Computed values

[r²SCAN+U+rVV10] double perovskite cesium sodium iron chloride: cV(298 K) = 0.427 J/(g K)
[DFT (r2SCAN)] AgCuVO₄ (space group I4̄): cV(298 K) = 0.476 J/(g K)
[DFT (r2SCAN)] Na3RhCl6 (space group P-31c): cV(298 K) = 0.606 J/(g K)
[r²SCAN+rVV10] AlAsSe₃ (space group C2/m): cV(298 K) = 0.341 J/(g K)